At the r²SCAN+rVV10 level, La6CBi2N (Fm-3m) shows a nearest neighbours (La–N) of 2.56 Å, a nearest neighbours (La–C) of 2.59 Å and a nearest neighbours (La–Bi) of 3.64 Å.

At the r²SCAN+rVV10 level, MgSb4Se7 (P-3m1) shows a nearest neighbours (Mg–Se) of 2.75 Å and a nearest neighbours (Sb–Se) of 2.77 Å.

At the r²SCAN level, AuLu3O6 (P-1) shows a nearest neighbours (Au–O) of 2.00 Å and a nearest neighbours (Lu–O) of 2.17 Å.

At the r²SCAN+rVV10 level, GeMg4Se6 (Cc) shows a nearest neighbours (Ge–Se) of 2.31 Å and a nearest neighbours (Mg–Se) of 2.58 Å.

According to r²SCAN, O4PbZr (I4_1/a) has a nearest neighbours (Pb–O) of 2.09 Å and a nearest neighbours (Zr–O) of 2.13 Å.

According to r²SCAN, Co2ScTi (P4/mmm) has a nearest neighbours (Sc–Co) of 2.65 Å and a nearest neighbours (Ti–Co) of 2.65 Å.

At the r²SCAN level, BaCu2Zn2 (C2/c) shows a nearest neighbours (Cu–Zn) of 2.44 Å and a nearest neighbours (Ba–Cu) of 3.30 Å.

At the r²SCAN level, Cs2O12ThW3 (R-3m) shows a nearest neighbours (W–O) of 1.88 Å, a nearest neighbours (Th–O) of 2.30 Å and a nearest neighbours (Cs–O) of 3.31 Å.

According to r²SCAN, La2MgS4 (I-42d) has a nearest neighbours (Mg–S) of 2.63 Å and a nearest neighbours (La–S) of 2.81 Å.

At the r²SCAN+rVV10 level, Li3PaTe6Y2 (C2/m) shows a nearest neighbours (Li–Te) of 3.00 Å, a nearest neighbours (Y–Te) of 3.08 Å and a nearest neighbours (Pa–Te) of 3.11 Å.

At the r²SCAN level, La2Na3S6U (C2/m) shows a nearest neighbours (U–S) of 2.83 Å, a nearest neighbours (La–S) of 2.89 Å and a nearest neighbours (Na–S) of 2.95 Å.

According to r²SCAN, MoNiPtRh (I-4m2) has a nearest neighbours (Mo–Pt) of 2.68 Å, a nearest neighbours (Mo–Rh) of 2.68 Å and a nearest neighbours (Ni–Rh) of 2.68 Å.